Computed values

| Formula | Symmetry | Case | Method | Remark | Formation energy with Fermi level in mid gap [eV] |
|---|---|---|---|---|---|
| Dy3CuGeSe7 | P63 | Sb on Ge's site, in the growth that favours it most | r2SCAN with HSE06 band edges | - | 1.41 |
| ThSrRb2S4 | P2/m, #10 | Rb antisite on the Sr site (Rb_{Sr}), in the growth that favours it most | r2SCAN+rVV10 with HSE06 band edges | further charges may be stable | 0.60 |
| HgMg3Te4 | P-43m, #215 | vacancy on the Mg sublattice (V_{Mg}), in the growth that favours it most | r2SCAN+rVV10 with HSE06 band edges | further charges may be stable | 1.65 |
| Bi2AgSe3Cl | P21/m, #11 | vacancy on the Se sublattice (V_{Se}), site 2e at 0.69 0.25 0.59, in the growth that favours it most | r2SCAN+rVV10 with HSE06 band edges | further charges may be stable | 0.90 |
| MgSiAsP | I212121, #24 | vacancy on the Mg sublattice (V_{Mg}), in the growth that favours it most | r2SCAN with HSE06 band edges | further charges may be stable | 2.20 |
| Pt3Mg2O8 | C2/m, #12 | Sc-on-Mg substitution (Sc_{Mg}), in equilibrium with the phases into which the crystal would decompose | r2SCAN with HSE06 band edges | - | 1.60 |
| CsN2H5 | Pnma, #62 | Ca-on-Cs substitution (Ca_{Cs}), in equilibrium with the phases into which the crystal would decompose | r2SCAN with HSE06 band edges | - | 0.46 |
| Al2Ga3P3S3 | Pmm2, #25 | Eu-on-Ga substitution (Eu_{Ga}), site 2h at 0.5 0.17 0.49, in the growth that favours it most | r2SCAN with HSE06 band edges | - | 2.89 |
| C5H5AgClN3O3 | P21212, #18 | F-on-O substitution (F_{O}), site 4c at 0.13 0.4 0.53, in equilibrium with the phases into which the crystal would decompose | r2SCAN+rVV10 with HSE06 band edges | - | 0.13 |
| MgCdTe2 | P-4m2 | Te on Cd's site, in the growth that favours it most | r2SCAN+rVV10 with HSE06 band edges | further charges may be stable | 1.64 |
| Ag2BaS2 | P-3m1, #164 | vacancy on the Ag sublattice (V_{Ag}), in the growth that favours it most | r2SCAN with HSE06 band edges | - | 0.26 |
| TiMgCu2S4 | I-42m, #121 | vacancy on the Mg sublattice (V_{Mg}), in the growth that favours it most | r2SCAN with HSE06 band edges | further charges may be stable | 0.76 |
| rutile hafnium dioxide | P42/mnm, #136 | F-on-O substitution (F_{O}), in the growth that favours it most | r2SCAN with HSE06 band edges | - | -1.31 |
| Mg2AsN3 | Cmc21, #36 | Li-on-Mg substitution (Li_{Mg}), in equilibrium with the phases into which the crystal would decompose | r2SCAN with HSE06 band edges | further charges may be stable | 1.57 |
| BeCN2 | I-4m2, #119 | Mg-on-Be substitution (Mg_{Be}), in equilibrium with the phases into which the crystal would decompose | r2SCAN with HSE06 band edges | - | 0.67 |
| Zn4CdTe4Se | Imm2, #44 | Li-on-Cd substitution (Li_{Cd}), in the growth that favours it most | r2SCAN+rVV10 with HSE06 band edges | - | -0.15 |
| thorium nitride bromide | P4/nmm, #129 | Nb-on-Th substitution (Nb_{Th}), in the growth that favours it most | r2SCAN+rVV10 with HSE06 band edges | - | 1.50 |
| Cu2SiTe3 | Cc, #9 | Al-on-Si substitution (Al_{Si}), in the growth that favours it most | r2SCAN+rVV10 with HSE06 band edges | - | -0.20 |
| In3BiTe6 | P21/m, #11 | Fe-on-In substitution (Fe_{In}), site 2e at 0.21 0.25 0.94, in the growth that favours it most | r2SCAN+rVV10 with HSE06 band edges | - | 0.36 |
| K2NiF4-type dicalcium germanate | - | Ge antisite on the Ca site (Ge_{Ca}), in the growth that favours it most | r2SCAN with HSE06 band edges | - | 2.33 |
| HgCd2S3 | Cmc21 | F on S's site, site 4a at 0 0.17 0.62, in the growth that favours it most | r2SCAN+rVV10 with HSE06 band edges | - | 0.63 |
| YBO2Se | Cmc21 | B vacancy, in the growth that favours it most | r2SCAN with HSE06 band edges | further charges may be stable | 3.83 |
| CuInSeS | Cc | Mg on In's site, in the growth that favours it most | r2SCAN with HSE06 band edges | - | 0.46 |
| ScBa2SbO6 | Fm-3m, #225 | vacancy on the O sublattice (V_{O}), in the growth that favours it most | r2SCAN with HSE06 band edges | further charges may be stable | 1.29 |